With r²SCAN, we obtain for Sc3Pd4 (R-3) a volume of the conventional unit cell (hexagonal axes, Z = 6) of 731.6 Å³ and a volume per atom of 17.42 Å³.
With r²SCAN+U, we obtain for Ba4AgMo5O20 (P-1) a volume of the unit cell of 973.8 Å³ and a number of formula units Z of 2.
With r²SCAN, we obtain for Co2PdSn2 (I4/mmm) a volume of the conventional unit cell (Z = 2) of 169.0 Å³.
Calculations on RuRhBiO6 (P21/c, monoclinic) with r²SCAN+rVV10 yield a cell volume V (72 atoms) of 826.6 Å³.
Calculations on NbTi4N5 (I4/m, tetragonal) with r²SCAN yield a conventional cell volume of 194.8 Å³, a number of atoms in the cell of 20 and a volume per atom of 9.740 Å³.
Calculations on Mo3Se4 (P63/m, hexagonal) with r²SCAN yield a conventional cell volume (Z = 2) of 291.9 Å³.
With r²SCAN+D3(BJ), we obtain for WSSe (P-6m2, hexagonal) a volume of the conventional unit cell (6 atoms) of 115.1 Å³.
With r²SCAN, we obtain for Sr4Ba2Ge3N4 (Ccce, orthorhombic) a volume of the conventional unit cell of 1331 Å³, a number of atoms in the cell of 52 and a volume per atom of 25.59 Å³.
Calculations on AlY (Cmcm, orthorhombic) with HSE (remark: doubtful: it relaxed to a cell whose proportions differ from the given one's by over 8%) yield a unit cell volume of 200.4 Å³, a number of atoms in the cell of 8 and a volume per atom of 25.05 Å³.
Calculations on Zn2Cd4S3Te3 (P3m1, trigonal) with HSE yield a cell volume of 337.6 Å³ and a number of atoms in the cell of 12.
Calculations on PtAgNi8La4Sb6 (I-42m, tetragonal) with r²SCAN yield a unit cell volume of 783.4 Å³ and a number of atoms in the cell of 40.
Calculations on In8PAs6Sb (Pmm2, orthorhombic) with GGA-PBEsol yield a cell volume of 458.2 Å³, a number of formula units Z of 1 and a volume per atom of 28.64 Å³.
Calculations on InAgSb (Ima2, orthorhombic) with r²SCAN yield a unit cell volume of 284.3 Å³, a number of atoms in the cell of 12 and a volume per atom of 23.69 Å³.
Calculations on Ga11Fe4Mn9 (Cmmm, orthorhombic) with r²SCAN yield a unit cell volume of 670.6 Å³ and a number of formula units Z of 2.
Calculations on PbSrPI (Pmm2, orthorhombic) with PBE+D3(BJ) yield a unit cell volume (Z = 1) of 173.1 Å³ and a volume per atom of 43.27 Å³.
Calculations on In7HgCu7BaO16 (C2/m, monoclinic) with HSE yield a conventional cell volume (64 atoms) of 930.6 Å³.
With HSE, we obtain for Pb4Zr3TiO12 (P1) a cell volume (20 atoms) of 282.0 Å³.
Calculations on W3ReC3 (P3m1) with r²SCAN+rVV10 yield a cell volume V of 154.1 Å³ and a number of atoms in the cell of 14.
Calculations on Tl2LiPS4 (Fddd, orthorhombic) with r²SCAN+rVV10 yield a cell volume V (Z = 8) of 1596 Å³ and a volume per atom of 24.93 Å³.
Calculations on CuBiF4 (R-3m) with PET-MAD-S 1.6 (machine-learned potential) yield a cell volume V (hexagonal axes, 18 atoms) of 252.3 Å³ and a volume per atom of 14.02 Å³.
Calculations on Tl3SbS3 (R3m, rhombohedral) with GGA-PBEsol yield a cell volume V (hexagonal axes) of 556.0 Å³ and a number of atoms in the cell of 21.
Calculations on TiTl2CsI6 (P1, triclinic) with r²SCAN+U+rVV10 yield a volume of the conventional unit cell of 438.0 Å³ and a number of atoms in the cell of 10.
With optB86b-vdW, we obtain for Al3Co2Ir (Cmmm, orthorhombic) a conventional cell volume of 146.8 Å³ and a number of formula units Z of 2.
Calculations on In2Ni9V (P4/mmm, tetragonal) with r²SCAN yield a volume of the unit cell of 143.9 Å³ and a number of atoms in the cell of 12.